Simulation summary

Task: estimate the HSE06 + SOC result for Cs<sub>2</sub>PtC<sub>2</sub> (P-3m1, no. 164).
Answer: intrinsic carrier concentration at 900 K 1.5e+16 cm⁻³

Task: estimate the r2SCAN + SOC result for CaGaGe (P6<sub>3</sub>/mmc, no. 194) (remark: The undoped crystal's own electrons and holes change the coefficient by 10 μV/K or more up to 10²¹ per cm³ at 300 K, up to 10²¹ at 600 K and up to 10²¹ at 900 K, and the second set's often at heavier doping and lower temperature too. Those values, of which some even have their sign reversed, hang on the overlap, and on giving electrons and holes the same relaxation time. r2SCAN can close a real gap. HSE06 gives these bands no gap).
Answer: intrinsic carrier concentration at 300 K 9.7e+20 cm⁻³, intrinsic carrier concentration at 600 K 1e+21 cm⁻³ and intrinsic carrier concentration at 900 K 1.1e+21 cm⁻³

Q: What does r2SCAN + SOC give for ZnSnSbAs (R3m, no. 160) (remark: The undoped crystal's own electrons and holes change the coefficient by 10 μV/K or more up to 10¹⁹ per cm³ at 300 K, up to 10²⁰ at 600 K and up to 10²⁰ at 900 K, and the second set's often at heavier doping and lower temperature too. Those values, of which some even have their sign reversed, hang on the overlap, and on giving electrons and holes the same relaxation time. r2SCAN can close a real gap. HSE06 gives these bands a gap of 0.24 eV)?
A: The intrinsic carrier concentration at 300 K is 4.1e+18 cm⁻³, the intrinsic carrier concentration at 600 K is 1.5e+19 cm⁻³ and the intrinsic carrier concentration at 900 K is 3.2e+19 cm⁻³.

Q: What does HSE06 + SOC give for ScAgGe (P-62m, no. 189)?
A: The intrinsic carrier concentration at 300 K is 2.1e+20 cm⁻³, the intrinsic carrier concentration at 600 K is 2.8e+20 cm⁻³ and the intrinsic carrier concentration at 900 K is 3.8e+20 cm⁻³.

Q: What does r2SCAN + SOC give for c-Si (remark: The undoped crystal's own electrons and holes change the coefficient by 10 μV/K or more up to 10¹⁹ per cm³ at 900 K, and the second set's often at heavier doping and lower temperature too. Those values hang on the gap, and on giving electrons and holes the same relaxation time. r2SCAN usually makes a gap too narrow. HSE06 gives these bands a gap of 1.13 eV)?
A: The intrinsic carrier concentration at 600 K is 5.3e+16 cm⁻³ and the intrinsic carrier concentration at 900 K is 1.2e+18 cm⁻³.

Q: What does r2SCAN + SOC give for CoAsS (Pmn21) (remark: The undoped crystal's own electrons and holes change the coefficient by 10 μV/K or more up to 10¹⁹ per cm³ at 300 K, up to 10²⁰ at 600 K and up to 10²⁰ at 900 K, and the second set's often at heavier doping and lower temperature too. Those values hang on the gap, and on giving electrons and holes the same relaxation time. r2SCAN usually makes a gap too narrow. HSE06 gives these bands a gap of 0.78 eV)?
A: The intrinsic carrier concentration at 300 K is 4.9e+18 cm⁻³, the intrinsic carrier concentration at 600 K is 3e+19 cm⁻³ and the intrinsic carrier concentration at 900 K is 7.8e+19 cm⁻³.

Task: estimate the r2SCAN + SOC result for Zn<sub>2</sub>Sn<sub>2</sub>Sb<sub>3</sub>As (C2, no. 5) (remark: The undoped crystal's own electrons and holes change the coefficient by 10 μV/K or more up to 10¹⁸ per cm³ at 300 K, up to 10¹⁹ at 600 K and up to 10²⁰ at 900 K, and the second set's often at heavier doping and lower temperature too. Those values, of which some even have their sign reversed, hang on the gap, and on giving electrons and holes the same relaxation time. r2SCAN usually makes a gap too narrow. HSE06 gives these bands a gap of 0.35 eV).
Answer: intrinsic carrier concentration at 300 K 3.3e+17 cm⁻³, intrinsic carrier concentration at 600 K 3.5e+18 cm⁻³ and intrinsic carrier concentration at 900 K 1.2e+19 cm⁻³

Task: estimate the HSE06 + SOC result for BeAlB (F-43m, no. 216).
Answer: intrinsic carrier concentration at 300 K 2.1e+17 cm⁻³, intrinsic carrier concentration at 600 K 5.8e+18 cm⁻³ and intrinsic carrier concentration at 900 K 2.2e+19 cm⁻³

Task: estimate the r2SCAN + SOC result for Sb<sub>3</sub>SeS<sub>3</sub> (P-1, no. 2) (remark: The undoped crystal's own electrons and holes change the coefficient by 10 μV/K or more up to 10²¹ per cm³ at 300 K, up to 10²¹ at 600 K and up to 10²¹ at 900 K, and the second set's often at heavier doping and lower temperature too. Those values, of which some even have their sign reversed, hang on the overlap, and on giving electrons and holes the same relaxation time. r2SCAN can close a real gap. HSE06 gives these bands no gap).
Answer: intrinsic carrier concentration at 300 K 2.2e+21 cm⁻³, intrinsic carrier concentration at 600 K 2.2e+21 cm⁻³ and intrinsic carrier concentration at 900 K 2.1e+21 cm⁻³

Task: estimate the HSE06 + SOC result for In4SiS4 (Cc).
Answer: intrinsic carrier concentration at 600 K 1.5e+15 cm⁻³ and intrinsic carrier concentration at 900 K 1.4e+17 cm⁻³

Task: estimate the r2SCAN + SOC result for CuGe2P3 (Cc) (remark: The undoped crystal's own electrons and holes change the coefficient by 10 μV/K or more up to 10¹⁸ per cm³ at 300 K, up to 10¹⁹ at 600 K and up to 10²⁰ at 900 K, and the second set's often at heavier doping and lower temperature too. Those values, of which some even have their sign reversed, hang on the gap, and on giving electrons and holes the same relaxation time. r2SCAN usually makes a gap too narrow. HSE06 gives these bands a gap of 0.64 eV).
Answer: intrinsic carrier concentration at 300 K 1.8e+17 cm⁻³, intrinsic carrier concentration at 600 K 3.7e+18 cm⁻³ and intrinsic carrier concentration at 900 K 1.5e+19 cm⁻³

Q: What does r2SCAN + SOC give for SrCaMg<sub>2</sub>Sn<sub>2</sub> (P3m1, no. 156) (remark: The undoped crystal's own electrons and holes change the coefficient by 10 μV/K or more up to 10²⁰ per cm³ at 300 K, up to 10²⁰ at 600 K and up to 10²⁰ at 900 K, and the second set's often at heavier doping and lower temperature too. Those values, of which some even have their sign reversed, hang on the overlap, and on giving electrons and holes the same relaxation time. r2SCAN can close a real gap. HSE06 gives these bands no gap)?
A: The intrinsic carrier concentration at 300 K is 1.7e+20 cm⁻³, the intrinsic carrier concentration at 600 K is 1.9e+20 cm⁻³ and the intrinsic carrier concentration at 900 K is 2.2e+20 cm⁻³.

Q: What does r2SCAN + SOC give for BaGe<sub>2</sub>As<sub>2</sub> (P4<sub>2</sub>mc, no. 105) (remark: The undoped crystal's own electrons and holes change the coefficient by 10 μV/K or more up to 10¹⁸ per cm³ at 600 K and up to 10¹⁹ at 900 K, and the second set's often at heavier doping and lower temperature too. Those values hang on the gap, and on giving electrons and holes the same relaxation time. r2SCAN usually makes a gap too narrow. HSE06 gives these bands a gap of 0.69 eV)?
A: The intrinsic carrier concentration at 300 K is 2.4e+15 cm⁻³, the intrinsic carrier concentration at 600 K is 4.7e+17 cm⁻³ and the intrinsic carrier concentration at 900 K is 3.8e+18 cm⁻³.

Q: What does HSE06 + SOC give for YAgSn<sub>2</sub>Se<sub>4</sub> (P2/m, no. 10)?
A: The intrinsic carrier concentration at 600 K is 9.6e+15 cm⁻³ and the intrinsic carrier concentration at 900 K is 4.5e+17 cm⁻³.

Q: What does r2SCAN + SOC give for Ag2InAlO4 (P-3m1) (remark: The undoped crystal's own electrons and holes change the coefficient by 10 μV/K or more up to 10¹⁸ per cm³ at 900 K, and the second set's often at heavier doping and lower temperature too. Those values hang on the gap, and on giving electrons and holes the same relaxation time. r2SCAN usually makes a gap too narrow. HSE06 gives these bands a gap of 2.03 eV)?
A: The intrinsic carrier concentration at 900 K is 2.2e+17 cm⁻³.

Task: estimate the r2SCAN + SOC result for NbNiTe<sub>5</sub> (Cmcm, no. 63) (remark: The undoped crystal's own electrons and holes change the coefficient by 10 μV/K or more up to 10²¹ per cm³ at 300 K, up to 10²¹ at 600 K and up to 10²¹ at 900 K, and the second set's often at heavier doping and lower temperature too. Those values, of which some even have their sign reversed, hang on the overlap, and on giving electrons and holes the same relaxation time. r2SCAN can close a real gap. HSE06 gives these bands no gap).
Answer: intrinsic carrier concentration at 300 K 2.9e+21 cm⁻³, intrinsic carrier concentration at 600 K 2.9e+21 cm⁻³ and intrinsic carrier concentration at 900 K 3e+21 cm⁻³

Q: What does HSE06 + SOC give for CuGePS (R3m, no. 160)?
A: The intrinsic carrier concentration at 300 K is 9.5e+13 cm⁻³, the intrinsic carrier concentration at 600 K is 1.4e+17 cm⁻³ and the intrinsic carrier concentration at 900 K is 2.2e+18 cm⁻³.

Task: estimate the r2SCAN + SOC result for BaBi<sub>2</sub>O<sub>6</sub> (Fddd, no. 70).
Answer: intrinsic carrier concentration at 900 K 7e+15 cm⁻³

Q: What does r2SCAN + SOC give for Cu<sub>2</sub>GeS<sub>3</sub> (Imm2, no. 44) (remark: The undoped crystal's own electrons and holes change the coefficient by 10 μV/K or more up to 10²⁰ per cm³ at 300 K, up to 10²⁰ at 600 K and up to 10²¹ at 900 K, and the second set's often at heavier doping and lower temperature too. Those values, of which some even have their sign reversed, hang on the overlap, and on giving electrons and holes the same relaxation time. r2SCAN can close a real gap. HSE06 gives these bands a gap of 0.65 eV)?
A: The intrinsic carrier concentration at 300 K is 2.7e+19 cm⁻³, the intrinsic carrier concentration at 600 K is 7.5e+19 cm⁻³ and the intrinsic carrier concentration at 900 K is 1.5e+20 cm⁻³.

Task: estimate the r2SCAN + SOC result for La<sub>3</sub>Au<sub>3</sub>Bi<sub>4</sub> (I-43d, no. 220) (remark: The undoped crystal's own electrons and holes change the coefficient by 10 μV/K or more up to 10¹⁸ per cm³ at 300 K, up to 10²⁰ at 600 K and up to 10²⁰ at 900 K, and the second set's often at heavier doping and lower temperature too. Those values, of which some even have their sign reversed, hang on the gap, and on giving electrons and holes the same relaxation time. r2SCAN usually makes a gap too narrow. HSE06 gives these bands a gap of 0.49 eV).
Answer: intrinsic carrier concentration at 300 K 4.2e+16 cm⁻³, intrinsic carrier concentration at 600 K 4.8e+18 cm⁻³ and intrinsic carrier concentration at 900 K 3.3e+19 cm⁻³

Q: What does r2SCAN + SOC give for Tl<sub>2</sub>HgSiSe<sub>4</sub> (I-42m, no. 121) (remark: The undoped crystal's own electrons and holes change the coefficient by 10 μV/K or more up to 10¹⁸ per cm³ at 900 K, and the second set's often at heavier doping and lower temperature too. Those values hang on the gap, and on giving electrons and holes the same relaxation time. r2SCAN usually makes a gap too narrow. HSE06 gives these bands a gap of 1.10 eV)?
A: The intrinsic carrier concentration at 600 K is 9e+15 cm⁻³ and the intrinsic carrier concentration at 900 K is 3.3e+17 cm⁻³.

Task: estimate the HSE06 + SOC result for Sb<sub>2</sub>Se<sub>3</sub> (C2/m, no. 12).
Answer: intrinsic carrier concentration at 600 K 2.8e+16 cm⁻³ and intrinsic carrier concentration at 900 K 8.5e+17 cm⁻³

Q: What does r2SCAN + SOC give for NaBaP (P-62m)?
A: The intrinsic carrier concentration at 600 K is 2e+14 cm⁻³ and the intrinsic carrier concentration at 900 K is 2.9e+16 cm⁻³.

Task: estimate the r2SCAN + SOC result for Dy<sub>2</sub>B<sub>4</sub>C (Immm, no. 71) (remark: The undoped crystal's own electrons and holes change the coefficient by 10 μV/K or more up to 10²¹ per cm³ at 300 K, up to 10²¹ at 600 K and up to 10²¹ at 900 K, and the second set's often at heavier doping and lower temperature too. Those values, of which some even have their sign reversed, hang on the overlap, and on giving electrons and holes the same relaxation time. r2SCAN can close a real gap).
Answer: intrinsic carrier concentration at 300 K 2.3e+21 cm⁻³, intrinsic carrier concentration at 600 K 2.4e+21 cm⁻³ and intrinsic carrier concentration at 900 K 2.5e+21 cm⁻³

Task: estimate the r2SCAN + SOC result for SrCd<sub>2</sub>P<sub>2</sub> (P-3m1, no. 164).
Answer: intrinsic carrier concentration at 600 K 2e+14 cm⁻³ and intrinsic carrier concentration at 900 K 2.6e+16 cm⁻³

Task: estimate the HSE06 + SOC result for AgCuS (Pnma, no. 62).
Answer: intrinsic carrier concentration at 600 K 4.9e+14 cm⁻³ and intrinsic carrier concentration at 900 K 5.8e+16 cm⁻³

Task: estimate the HSE06 + SOC result for Ga5P3Se3 (Pmm2).
Answer: intrinsic carrier concentration at 900 K 2.9e+15 cm⁻³

Q: What does r2SCAN + SOC give for GeSeS (Pmm2, no. 25) (remark: The undoped crystal's own electrons and holes change the coefficient by 10 μV/K or more up to 10¹⁸ per cm³ at 300 K, up to 10¹⁹ at 600 K and up to 10²⁰ at 900 K, and the second set's often at heavier doping and lower temperature too. Those values, of which some even have their sign reversed, hang on the gap, and on giving electrons and holes the same relaxation time. r2SCAN usually makes a gap too narrow. HSE06 gives these bands a gap of 0.92 eV)?
A: The intrinsic carrier concentration at 300 K is 5.2e+16 cm⁻³, the intrinsic carrier concentration at 600 K is 2.9e+18 cm⁻³ and the intrinsic carrier concentration at 900 K is 1.6e+19 cm⁻³.

Q: What does HSE06 + SOC give for InGaSb2 (I-42d)?
A: The intrinsic carrier concentration at 300 K is 4.6e+14 cm⁻³, the intrinsic carrier concentration at 600 K is 6.8e+16 cm⁻³ and the intrinsic carrier concentration at 900 K is 5.7e+17 cm⁻³.

Task: estimate the r2SCAN + SOC result for chalcopyrite CdSnAs<sub>2</sub> (remark: The undoped crystal's own electrons and holes change the coefficient by 10 μV/K or more up to 10¹⁹ per cm³ at 300 K, up to 10¹⁹ at 600 K and up to 10²⁰ at 900 K, and the second set's often at heavier doping and lower temperature too. Those values, of which some even have their sign reversed, hang on the gap, and on giving electrons and holes the same relaxation time. r2SCAN usually makes a gap too narrow. HSE06 gives these bands a gap of 0.25 eV).
Answer: intrinsic carrier concentration at 300 K 3.5e+17 cm⁻³, intrinsic carrier concentration at 600 K 1.7e+18 cm⁻³ and intrinsic carrier concentration at 900 K 4.6e+18 cm⁻³

Task: estimate the r2SCAN + SOC result for Ba<sub>2</sub>AgBi (Fm-3m, no. 225) (remark: The undoped crystal's own electrons and holes change the coefficient by 10 μV/K or more up to 10¹⁸ per cm³ at 300 K, up to 10¹⁹ at 600 K and up to 10²⁰ at 900 K, and the second set's often at heavier doping and lower temperature too. Those values, of which some even have their sign reversed, hang on the gap, and on giving electrons and holes the same relaxation time. r2SCAN usually makes a gap too narrow. HSE06 gives these bands a gap of 0.23 eV).
Answer: intrinsic carrier concentration at 300 K 2.7e+17 cm⁻³, intrinsic carrier concentration at 600 K 7.5e+18 cm⁻³ and intrinsic carrier concentration at 900 K 3.2e+19 cm⁻³

Q: What does HSE06 + SOC give for AgCuGa<sub>2</sub>O<sub>4</sub> (P-6m2, no. 187)?
A: The intrinsic carrier concentration at 900 K is 7e+15 cm⁻³.